Ag2ZnSnS4 (I-42m); PBE; cell volume: 376.8 Å³; number of formula units Z: 2; volume per atom: 23.55 Å³
LaLuIn2O6 (R32); MACE-MPA-0 (machine-learned potential); cell volume V (hexagonal axes, 30 atoms): 416.0 Å³
M'-YTaO<sub>4</sub> (#13); PBE; conventional cell volume: 149.7 Å³; number of formula units Z: 2
Cd<sub>2</sub>Zn<sub>3</sub>S<sub>2</sub>Te<sub>3</sub> (#160); Stillinger-Weber (force field); cell volume V (hexagonal axes, 30 atoms): 802.3 Å³
Mg2CdZn2O5 (R-3m); PBEsol; cell volume (hexagonal axes, 30 atoms): 306.7 Å³
SnC<sub>7</sub> (#215); PET-OMAD-S (machine-learned potential); conventional cell volume (Z = 1): 63.63 Å³
Ag<sub>3</sub>AsSe<sub>4</sub> (#121); PET-OMat-S (machine-learned potential); unit cell volume: 430.4 Å³; number of formula units Z: 2; volume per atom: 26.90 Å³
In2AsN (P4/mmm); HSE06; unit cell volume: 71.87 Å³; number of atoms in the cell: 4; volume per atom: 17.97 Å³
Hf<sub>2</sub>NS (#194); r2SCAN; conventional cell volume (Z = 2): 114.9 Å³
HgZn<sub>3</sub>STe<sub>3</sub> (#38); vdW-DF2; volume of the conventional unit cell: 504.3 Å³; number of formula units Z: 2
CdIn<sub>4</sub>As<sub>4</sub>S (#160); r2SCAN; cell volume (hexagonal axes, Z = 3): 839.1 Å³; volume per atom: 27.97 Å³
Sr<sub>2</sub>Ir<sub>2</sub>O<sub>7</sub> (#227); r2SCAN; cell volume (88 atoms): 1134 Å³
CsCl-type YCu; PBEsol; volume of the conventional unit cell: 40.16 Å³; number of atoms in the cell: 2
C36 ZrFe2 (P63/mmc); r2SCAN; conventional cell volume (24 atoms): 359.5 Å³; volume per atom: 14.98 Å³
Ba<sub>2</sub>La<sub>2</sub>Cu<sub>2</sub>S<sub>4</sub>TeSe (#38); r2SCAN; unit cell volume: 678.7 Å³; number of atoms in the cell: 24
Hf2CoIr2NiAl2 (P-4m2); PET-OMat-S (machine-learned potential); unit cell volume (8 atoms): 120.4 Å³